- monoclinic As₂MnSe₄ (C2/m): r2SCAN+rVV10 net magnetic moment μ 0.00 μB per atom
- monoclinic CrO₂F₂ (chromyl fluoride) (P2₁/c), Nb-for-Cr substitution (Nb_Cr), 1 out of 8: HSE06 (remark: doubtful: this method may have relaxed the cell to another structure than the given one) calculated largest eigenvalue gap in the neighborhood of the Fermi level 3.485 eV, calculated gap between the highest occupied and lowest unoccupied levels 3.485 eV
- CaAl4O7 (Pmn21): HSE06 calculated band gap Eg 5.57 eV
- cubic Au₂NNb₃ (P4₁32): r²SCAN compression modulus 230 GPa
- monoclinic S₃SeW₂ (P2₁/m), 2D slab, 1-layer slab: PET-OMAD-S+D3(BJ) (machine-learned potential) cleaving energy 0.89 J/m^2
- MgSbZr, film, in (001) orientation,, around 7 Å in thickness, indices relative to the ordered structure's axes, outermost Mg exchanged for Zn: HSE06 DOS near EF (about ±0.2 eV) 0.368 states/eV per atom
- cubic La₃NiSr (Pm3̄m): r²SCAN interband imaginary permittivity ε″ at 3 eV 8.6, interband imaginary permittivity ε″ at 5 eV 3.0
- rhombohedral CdInO₄Y (R3m): r²SCAN volume per atom 15.2 A^3/atom
- orthorhombic PuS₃Sc (Pnma): r²SCAN depth of the other spin channel's band edge below the valence band maximum 0.85 eV, spin splitting between the conduction band edges 0.77 eV
- tetragonal Rh₃TiZn₂ (P4/mmm): r²SCAN Vzz(Ti) 1.47 ×10²¹ V/m², Ti quadrupolar asymmetry parameter ηQ 0.00, magnitude of e²qQ/h at the Ti site 8.76 MHz, highest ν_NQR(Ti) 1.88 MHz, Vzz(Zn) -0.23 ×10²¹ V/m², Zn quadrupolar asymmetry parameter ηQ 0.00
- orthorhombic CuMgSr₆ (Amm2): r²SCAN μ0M 0.009 T
- cubic B₆Co₂₀Zn₃ (Fm3̄m): r²SCAN site magnetic moment (max.) 1.79 Bohr magnetons, μ0M 1.15 T, absolute DOS spin polarization at EF 57 %, energy advantage of parallel spin alignment over the best alternative arrangement 58 meV per magnetic atom